Computed values

Crystal & Symmetry & Method & Result \\
\hline
Sc$_{2}$TeS & P6$_{3}$/mmc & OFR2 & unit-cell volume 164.4 Å³; number of formula units Z 2; volume per atom 20.55 Å³ \\
TaMnCoRh & I-4m2 & PBEsol & unit cell volume 104.2 Å³; number of formula units Z 2 \\
Os$_{2}$BaSi$_{2}$ & I4/mmm & r2SCAN & unit cell volume 204.9 Å³; number of formula units Z 2 \\
MgSrNI & P$\bar{6}$m2 & r2SCAN & unit cell volume (Z = 2) 175.8 Å³ \\